Simulation summary

Task: estimate the PET-OMAD-S (machine-learned potential) result for PbSnCdSe3 (I4mm).
Answer: volume of the unit cell 309.8 Å³ and number of formula units Z 2

Task: estimate the r²SCAN+rVV10 result for PdPtTe4 (P2/m).
Answer: volume of the unit cell (6 atoms) 148.1 Å³ and volume per atom 24.69 Å³

Q: What does PET-MAD-S 1.6 (machine-learned potential) give for ScYN2 (P3m1)?
A: The volume of the unit cell is 61.59 Å³, the number of formula units Z is 1 and the volume per atom is 15.40 Å³.

Q: What does r2SCAN give for A15 Nb3Pt (Pm-3n)?
A: The volume of the unit cell (8 atoms) is 138.1 Å³.

Q: What does rVV10 give for MgGa2SnO6 (P-3m1)?
A: The volume of the unit cell (10 atoms) is 121.0 Å³.

Q: What does HSE06 give for In2Al2AsP3 (P3m1)?
A: The volume of the unit cell is 188.8 Å³ and the number of atoms in the cell is 8.

Task: estimate the SevenNet-0 (machine-learned potential) result for La2YLuO6 (Pm).
Answer: volume of the unit cell 153.5 Å³ and number of formula units Z 1

Task: estimate the r²SCAN+rVV10 result for C4H5N2O3P (P21/c).
Answer: volume of the unit cell (Z = 4) 613.8 Å³ and volume per atom 10.23 Å³